Task: estimate the r2SCAN result for Hg substituting for In in Ag2In2SeTe3 (space group C2) (1 in 8).
Answer: cell parameter a 14.15 angstrom, b-axis lattice constant 6.399 angstrom, lattice parameter c 6.365 angstrom, average bond length at the dopant site (4 nearest neighbors) 2.793 angstrom and change in average atomic volume -0.408 %

Q: What does r2SCAN give for ZnAgAsO4 (space group I-4, no. 82) ((001) plane strained biaxially by +1.5%) (remark: doubtful: two programs disagree under PBEsol)?
A: The calculated VBM–CBM gap is 1.5 eV.

Task: estimate the r2SCAN result for Y5Si4 (space group P21/c).
Answer: C46 0.0 GPa

Task: estimate the r2SCAN result for AuFrH3 (space group I4/mmm, no. 139).
Answer: band gap pressure coefficient -179 meV/GPa, calculated hydrostatic deformation potential of the gap (dE_g/dlnV) 2.42 eV, calculated derivative of the smallest direct gap with respect to ln V 2.20 eV and bulk modulus −V(∂P/∂V) 13.5 GPa